{"compound": "AgGa2AsSe2", "space_group": "I-4m2", "system": "holes", "method": "r2SCAN + SOC", "remark": "The undoped crystal's own electrons and holes change the coefficient by 10 μV/K or more up to 10¹⁹ per cm³ at 600 K and up to 10¹⁹ at 900 K, and the second set's often at heavier doping and lower temperature too. Those values, of which some even have their sign reversed, hang on the gap, and on giving electrons and holes the same relaxation time. r2SCAN usually makes a gap too narrow. HSE06 gives these bands a gap of 0.84 eV", "600 K Seebeck coefficient when doped to 1e+18 carriers per cubic centimeter [μV K⁻¹]": 84, "600 K Seebeck coefficient when doped to 1e+19 carriers per cubic centimeter [μV K⁻¹]": 421, "600 K Seebeck coefficient when doped to 1e+20 carriers per cubic centimeter [μV K⁻¹]": 252, "600 K Seebeck coefficient when doped to 1e+21 carriers per cubic centimeter [μV K⁻¹]": 115}
{"compound": "tetragonal BaCuFTe", "space_group": "P4/nmm", "system": "mobile holes (h⁺)", "method": "HSE06 + SOC", "600 K Seebeck coefficient when doped to 1e+18 carriers per cubic centimeter [μV K⁻¹]": 558, "600 K Seebeck coefficient when doped to 1e+19 carriers per cubic centimeter [μV K⁻¹]": 360, "600 K Seebeck coefficient when doped to 1e+20 carriers per cubic centimeter [μV K⁻¹]": 171, "600 K Seebeck coefficient when doped to 1e+21 carriers per cubic centimeter [μV K⁻¹]": 69}